AlLa3Ge (C2/m) was studied in r2SCAN, where its conventional cell volume (Z = 4) equals 610.2 Å³ and its volume per atom equals 30.51 Å³.
Within PBE, Nb2HfPb3O9 (Cmmm) is found to have a unit cell volume (Z = 2) of 418.0 Å³.
Within PET-OMat-S (machine-learned potential), Sn2Cu3Ag3 (Pmm2) is found to have a unit-cell volume (Z = 1) of 136.8 Å³ and a volume per atom of 17.10 Å³.
Within PBE, NiPd2CrB2 (C222) is found to have a unit cell volume of 423.7 Å³ and a number of formula units Z of 6.
CsRb3Tl2In2Te4 (Pm) was studied in r2SCAN+SOC, where its volume of the conventional unit cell equals 514.6 Å³, its number of formula units Z equals 1 and its volume per atom equals 42.89 Å³.
InCuAgIr (Pmmm) was studied in vdW-DF-C09, where its unit-cell volume (Z = 1) equals 62.58 Å³ and its volume per atom equals 15.65 Å³.
beryllium sulphide (R3m) was studied in r2SCAN, where its conventional cell volume (hexagonal axes, Z = 60) equals 1732 Å³.
CuPt-ordered Ga2AsSb (R3m) was studied in LDA, where its volume of the conventional unit cell (hexagonal axes) equals 300.2 Å³ and its number of atoms in the cell equals 12.
Within WC, L12 MgAg3 (Pm-3m) is found to have a unit cell volume of 68.37 Å³, a number of atoms in the cell of 4 and a volume per atom of 17.09 Å³.
Within r2SCAN, AlIn3Sb3As (Cm) is found to have a unit cell volume of 509.2 Å³ and a number of atoms in the cell of 16.
Within PET-OMat-S+D3(BJ) (machine-learned potential), FeCdBaH6 (F-43m) is found to have a cell volume (36 atoms) of 385.9 Å³.
chalcopyrite CdSnP2 (I-42d) was studied in PBE0, where its cell volume V (16 atoms) equals 406.6 Å³.